compound; space group; method; remark; result
Ir (100) [Fm-3m]/HfSiO4 (101) [I4_1/amd] junction; -; r²SCAN+rVV10; this method failed a lab check: work of separation; work of separation (WoS) 1.61 J/m^2
PuGe3; Pm-3m; r²SCAN; -; "average Bader volume per Pu atom 19.3 Å3; average Bader volume per Ge atom 19.3 Å3"
BiMn3(BO3)4; C2; r²SCAN+U; -; "ratio of bulk to shear moduli (K/G) 2.53; longitudinal wave velocity 6.76 km s⁻¹; shear wave velocity 3.44 km s⁻¹; vm 3.86 km s⁻¹; ΘD 528 K; κ_min 1.6 W/m-K"
Hf3Ni4Ge4; Immm; r²SCAN; -; "unscreened Drude plasma energy 2.23 eV; smallest principal value of unscreened ħω_p 1.39 eV; lowest plasmon excitation energy 18.89 eV; total solar absorptance of an opaque surface 48 %; VLT (10 nm film) 23 %; hyperbolic window width 0.00 eV"